First-principles data

1. ScBiAg₂S₄ (space group P2/m, monoclinic): r²SCAN formation energy -0.83 eV/atom
2. GaMnNa₂S₄ (space group I4̄, tetragonal): r²SCAN formation energy -1.08 eV/atom
3. Co₄LaCaGe₄ (space group P4/mmm, tetragonal): r²SCAN formation energy -0.46 eV/atom
4. LiTl4Pa3Se8 (space group R-3m): r2SCAN+rVV10 formation energy -1.17 eV/atom
5. NbCsB₂O₆ (space group Pmn2₁, orthorhombic): vdW-DF3-opt2 formation energy -2.67 eV/atom
6. PtNi₅Mg₃ (space group R3̄m, rhombohedral): r²SCAN formation energy -0.30 eV/atom
7. ZnCoTeO₃Br₂ (space group Pccn, orthorhombic): r2SCAN+U+rVV10 formation energy -1.17 eV/atom
8. CdSnS₂ (space group R3̄m, rhombohedral): rSCAN (remark: doubtful: it includes the strain energy of another functional's geometry) formation energy -0.54 eV/atom
9. Cd₂BO₃F (space group Pnma, orthorhombic): r²SCAN formation energy -2.06 eV/atom
10. Rh4CuAl3 (space group Pmmm): LDA (remark: doubtful: it includes the strain energy of another functional's geometry) formation energy -0.85 eV/atom
11. Sn₂GaAu₄Sb (space group P2/m, monoclinic): r²SCAN formation energy -0.07 eV/atom
12. V₃Tl₅Cl₁₂ (space group P6̄2m, hexagonal): r2SCAN+U+rVV10 formation energy -1.38 eV/atom